First-principles data

Q: What does DFT (r2SCAN) give for Mn4Si3C [#215]?
A: The volume of the conventional unit cell is 138.7 Å³ and the number of formula units Z is 1.

Q: What does DFT-PBE give for Co4SiGe [P-6m2]?
A: The volume of the conventional unit cell (6 atoms) is 66.72 Å³ and the volume per atom is 11.12 Å³.

Q: What does r²SCAN+rVV10 give for SrLa2Se4 [#62]?
A: The volume of the conventional unit cell (28 atoms) is 831.0 Å³.

Task: estimate the DFT (r2SCAN) result for tetragonal ZrH2.
Answer: volume of the conventional unit cell (Z = 2) 54.96 Å³

Q: What does PET-OMat-S (machine-learned potential) give for Zr2SnGe [#26]?
A: The volume of the conventional unit cell is 169.6 Å³ and the number of formula units Z is 2.

Task: estimate the DFT (r2SCAN) result for Co2AlSi [#71].
Answer: volume of the conventional unit cell 86.37 Å³, number of atoms in the cell 8 and volume per atom 10.80 Å³

Task: estimate the MACE-MPA-0 (machine-learned potential) result for ZrHfO4 [#11].
Answer: volume of the conventional unit cell (12 atoms) 145.0 Å³

Task: estimate the DFT (r2SCAN) result for CuPt-ordered InGaSb2.
Answer: volume of the conventional unit cell (hexagonal axes) 384.7 Å³ and number of formula units Z 3

Q: What does PET-OMat-S (machine-learned potential) give for CoCu [#166]?
A: The volume of the conventional unit cell (hexagonal axes) is 67.86 Å³, the number of formula units Z is 3 and the volume per atom is 11.31 Å³.

Task: estimate the PET-OMat-S (machine-learned potential) result for HfZrV2O8 [#89].
Answer: volume of the conventional unit cell 127.6 Å³, number of formula units Z 1 and volume per atom 10.64 Å³

Task: estimate the PBE+D3(BJ) result for AuInBr4 [#12].
Answer: volume of the conventional unit cell 352.9 Å³ and number of atoms in the cell 12

Q: What does vdW-DF3-opt2 give for SrO2 [#139]?
A: The volume of the conventional unit cell (Z = 2) is 83.10 Å³.